LaAgTeS [R-3m, no. 166]
functional: r2SCAN
r2SCAN band gap before spin-orbit correction: 1.94 eV

MnNi2Zn [I4/mmm]
functional: HSE12s
remark: doubtful: the run may have ended in a false, metastable or unconverged electronic or spin state
magnetic moment per atom: 1.29 μB/atom

Sr2BiGaS5 [Cmc21, no. 36]
functional: r2SCAN+rVV10
formation energy per atom: -1.50 eV/atom

zinc oxide [R3m, no. 160]
functional: HSE06
calculated bandgap energy: 2.46 eV
experiment: ZnO (hexagonal): band gap 3.2 eV (300 K, direct)

TiNb [Cmmm, no. 65]
functional: PBEsol
calculated bandgap energy: 0.00 eV

K2SiCl6 [Fm-3m, no. 225]
functional: WC
G_VRH: 8.98 GPa
E_VRH: 22.70 GPa
elastic stiffness constant C11: 24.16 GPa
elastic stiffness constant C12: 11.90 GPa
elastic stiffness constant C44: 11.61 GPa

Pb6(Te2O6)(TeO3)2Br4 [C2/m, no. 12]
functional: r2SCAN
E above hull: 0.0 meV/atom
cohesive energy of the solid: 3.75 eV/atom
density: 7.19 g/cm^3
heat of formation with spin-orbit effects included: -1.145 eV/atom
experiment: Pb6(Te2O6)(TeO3)2Br4 (monoclinic): density 7.295 g/cm³ (single crystal, calculated from X-ray cell)

Ga2Si2O7 [P21/c, no. 14]
functional: r2SCAN
r2SCAN phonon thermal conductivity in the a direction at 300 K from Boltzmann transport theory: 10.70 W/m-K
κ_L along b at 300 K (r2SCAN, phonon BTE): 10.48 W/m-K
lattice thermal conductivity along [001] at 300 K obtained by solving the BTE with r2SCAN force constants: 9.00 W/m-K
phonon MFP at 50% of cumulative κ_L at 300 K from the Boltzmann transport equation with r2SCAN: 76.8 nm
mean κ_lat at 300 K with no phonon–isotope scattering (r2SCAN phonon BTE): 10.27 W/m-K
r2SCAN BTE 4ph share of heat-carrying phonon scattering at T = 300 K: 6.3 %

selenium dioxide [P42/mbc, no. 135], -1% (001) biaxial strain
functional: r2SCAN+D3(BJ)
lattice parameter a: 8.246 Å
lattice parameter c: 5.078 Å
density: 4.270 g/cm^3
mean nearest-neighbor separation: 1.688 Å
minimum first-shell distance around Se: 1.629 Å
d_max from Se to its first coordination shell: 1.804 Å
experiment: unstrained SeO2 (selenolite, tetragonal, P42/mbc): density 4.161 g/cm³ (299 K, X-ray diffraction); unstrained SeO2 (tetragonal, P42/mbc): a = 8.35 Å

HfZrMoZn [P4mm, no. 99]
functional: r2SCAN
ε_2^inter(0.5 eV): 77
ε_2^inter(0.75 eV): 44
ε_2^inter(1 eV): 24
ε_2^inter(1.25 eV): 20
ε_2^inter(1.5 eV): 16
ε_2^inter(2 eV): 17

Ho2FeC4 [Ibam, no. 72]
functional: r2SCAN
remark: metallic, and in good metals electrons carry most of the heat
B/G ratio: 2.19
speed of longitudinal sound waves: 5.58 km/s
transverse acoustic velocity: 2.97 km/s
average sound velocity: 3.32 km/s
T_D: 425 K
κ_L,min: 1.2 W/m-K

CsHgN3O6 [R3, no. 146], (0001) biaxial strain, ε_∥ = -4.5%, ε_⊥ = 0
functional: HSEsol
calculated minimum direct band gap: 3.793 eV

Mg2Cu3Si-type Mn2Co3Ge, -0.5% (11-20) biaxial strain
functional: HSE06
magnetic moment per atom: 2.24 μB/atom

Ca3Sn2S7 [P63, no. 173], at 600 kelvin
functional: r2SCAN+rVV10
cubic anharmonic force as a percentage of the harmonic force at classical thermal displacements: 27
percent of heat-carrying phonon scattering due to four-phonon processes: 12
wave-like tunneling share of κ_L in percent: 24

Ag2CdSnSe4 [I-42m], +4.5% biaxial strain in the (110) plane
functional: r2SCAN
softest optical mode frequency at q = 0 (negative if unstable): 32.40 cm⁻¹

Mg3Pt2Au [P4/mmm], -0.75% biaxial strain in the (110) plane
functional: HSE06
softest optical mode frequency at q = 0 (negative if unstable): 59.51 cm⁻¹

Sr2InGaN [P21/m, no. 11]
functional: r2SCAN+rVV10
CIELAB lightness: 69
a* (CIELAB colour): 1
b* (CIELAB color): -3
chroma in the CIE L*a*b* colour space: 4

CaNiIrGa2 [I-4m2, no. 119]
functional: r2SCAN
V_zz(Ca): -2.38 ×10²¹ V/m²
Ca quadrupolar asymmetry parameter η_Q: 0.00
absolute value of the nuclear quadrupole coupling constant of calcium: 2.35 MHz
highest-frequency Ca NQR line: 0.503 MHz
Ni quadrupolar asymmetry parameter η_Q: 0.00

γ-ZrP (Zr(H2PO4)(PO4)·2H2O)
functional: r2SCAN+rVV10
incompressibility: 30 GPa

BaScBi2 [C2/m, no. 12]
functional: r2SCAN+rVV10
ε_2^inter(3 eV): 9.5
ε_2^inter(5 eV): 8.6

Sr3SnSe4 [Cmmm, no. 65]
functional: r2SCAN
remark: without LO-TO splitting
highest Γ-point phonon frequency: 165 cm⁻¹

Tl3VO4 [P63]
functional: r2SCAN+rVV10
incompressibility: 16 GPa

Zr2Ru5SnSi2 [P4/mbm, no. 127]
functional: r2SCAN
plasma energy: 1.49 eV
rms Fermi velocity ⟨v_F²⟩^(1/2): 2.61 ×10⁵ m/s
electrical resistivity times electron MFP: 68.5 ×10⁻¹⁶ Ω m²
min. plasma freq.: 0.70 eV
maximum plasma energy ħω_p: 2.39 eV
best-axis ρλ: 30.6 ×10⁻¹⁶ Ω m²

LiSi2B [P42/nmc, no. 137]
functional: r2SCAN
effective hole mass parallel to the ab plane: 0.33 m_0
m_h* along c: 0.22 m_0